crystal  space group  theory  volume of the unit cell [Å³]  number of formula units Z  volume per atom [Å³]
LaCoN  #131  r2SCAN meta-GGA  99.78  2  16.63